First-principles data

## Ba3ScSb2O9 (#164)
r²SCAN results
interband ε2 (0.5 eV): 0.00
interband ε2 (0.75 eV): 0.00
interband ε2 (1 eV): 0.00
interband ε2 (1.25 eV): 0.00
interband ε2 (1.5 eV): 0.20
interband ε2 (2 eV): 1.6

## Pd6In2B (#123)
r²SCAN results
interband ε2 (0.5 eV): 41
interband ε2 (0.75 eV): 49
interband ε2 (1 eV): 62
interband ε2 (1.25 eV): 44
interband ε2 (1.5 eV): 34
interband ε2 (2 eV): 16